[DFT (r2SCAN)] Ta2Rh9Cu intermetallic (space group P4/mmm, no. 123): modulus of the copper nuclear quadrupole coupling e²Qq/h = 3.39 MHz, frequency of the uppermost Cu NQR line = 1.69 MHz
[DFT (r2SCAN)] NaLuMo2O8 (sodium lutetium molybdenum oxide) (space group I-4, no. 82): modulus of the lutetium nuclear quadrupole coupling e²Qq/h = 562 MHz, frequency of the uppermost Lu NQR line = 121 MHz
[DFT (r2SCAN)] Fe14ZnGa intermetallic (space group Cmmm, no. 65): modulus of the gallium nuclear quadrupole coupling e²Qq/h = 9.50 MHz, frequency of the uppermost Ga NQR line = 5.01 MHz
[DFT (r2SCAN)] Ta3Pt2N (space group P4132): modulus of the nitrogen nuclear quadrupole coupling e²Qq/h = 0.437 MHz, frequency of the uppermost N NQR line = 0.327 MHz
[r2SCAN+rVV10] C13H14OS (space group P-1, no. 2): modulus of the sulfur nuclear quadrupole coupling e²Qq/h = 33.7 MHz, frequency of the uppermost S NQR line = 18.1 MHz
[DFT (r2SCAN)] TiHfCAs (space group P-6m2, no. 187): modulus of the titanium nuclear quadrupole coupling e²Qq/h = 5.99 MHz, frequency of the uppermost Ti NQR line = 1.28 MHz, C-site V_zz = 0.19 ×10²¹ V/m², C quadrupolar asymmetry parameter η_Q = 0.00
[DFT (r2SCAN)] InZr4AsN2 (space group P-6m2, no. 187): modulus of the arsenic nuclear quadrupole coupling e²Qq/h = 7.89 MHz, frequency of the uppermost As NQR line = 3.94 MHz, N-site V_zz = -0.19 ×10²¹ V/m², N quadrupolar asymmetry parameter η_Q = 0.00, modulus of the nitrogen nuclear quadrupole coupling e²Qq/h = 0.094 MHz, frequency of the uppermost N NQR line = 0.071 MHz
[DFT (r2SCAN)] ReK2RbCs2O6 (space group C2/m, no. 12): modulus of the rubidium nuclear quadrupole coupling e²Qq/h = 54.0 MHz, frequency of the uppermost Rb NQR line = 27.7 MHz, K-site V_zz = 4.10 ×10²¹ V/m², K quadrupolar asymmetry parameter η_Q = 0.01, modulus of the potassium nuclear quadrupole coupling e²Qq/h = 5.98 MHz, frequency of the uppermost K NQR line = 2.99 MHz
[DFT (r2SCAN)] CuAu8Al2 intermetallic (space group P-1, no. 2): modulus of the aluminum nuclear quadrupole coupling e²Qq/h = 3.03 MHz, frequency of the uppermost Al NQR line = 0.820 MHz
[DFT (r2SCAN)] LaNiRhGaP (space group P4/nmm): modulus of the nickel nuclear quadrupole coupling e²Qq/h = 1.71 MHz, frequency of the uppermost Ni NQR line = 0.855 MHz, Rh-site V_zz = -3.13 ×10²¹ V/m², Rh quadrupolar asymmetry parameter η_Q = 0.00, Ga-site V_zz = -3.88 ×10²¹ V/m², Ga quadrupolar asymmetry parameter η_Q = 0.00
[DFT (r2SCAN)] CsRbPb2F6 (cesium rubidium lead fluoride) (space group Amm2, no. 38): modulus of the rubidium nuclear quadrupole coupling e²Qq/h = 17.6 MHz, frequency of the uppermost Rb NQR line = 8.81 MHz, Pb-site V_zz = -15.5 ×10²¹ V/m², Pb quadrupolar asymmetry parameter η_Q = 0.02
[r2SCAN+rVV10] C2H6ClN3OS (space group P21/c, no. 14): modulus of the sulfur nuclear quadrupole coupling e²Qq/h = 30.9 MHz, frequency of the uppermost S NQR line = 16.7 MHz, Cl-site V_zz = -1.96 ×10²¹ V/m², Cl quadrupolar asymmetry parameter η_Q = 0.05, modulus of the chlorine nuclear quadrupole coupling e²Qq/h = 3.87 MHz, frequency of the uppermost Cl NQR line = 1.94 MHz
[r2SCAN+rVV10] BaZnSn2Se6 (barium zinc tin selenide) (space group C2/c, no. 15): modulus of the zinc nuclear quadrupole coupling e²Qq/h = 18.5 MHz, frequency of the uppermost Zn NQR line = 5.47 MHz, Sn-site V_zz = 14.7 ×10²¹ V/m², Sn quadrupolar asymmetry parameter η_Q = 0.74
[r2SCAN+U] SrZnCoF6 (strontium zinc cobalt fluoride) (space group P-31c, no. 163): modulus of the zinc nuclear quadrupole coupling e²Qq/h = 3.18 MHz, frequency of the uppermost Zn NQR line = 0.954 MHz, Co-site V_zz = 9.77 ×10²¹ V/m², Co quadrupolar asymmetry parameter η_Q = 0.00, modulus of the cobalt nuclear quadrupole coupling e²Qq/h = 99.3 MHz, frequency of the uppermost Co NQR line = 21.3 MHz
[DFT (r2SCAN)] MnCo2Sn3 intermetallic (space group Cmmm, no. 65): modulus of the cobalt nuclear quadrupole coupling e²Qq/h = 27.8 MHz, frequency of the uppermost Co NQR line = 5.57 MHz
[DFT (r2SCAN)] SrScP2O8 (space group C2/m, no. 12): modulus of the scandium nuclear quadrupole coupling e²Qq/h = 19.8 MHz, frequency of the uppermost Sc NQR line = 4.17 MHz, P-site V_zz = -0.92 ×10²¹ V/m², P quadrupolar asymmetry parameter η_Q = 0.07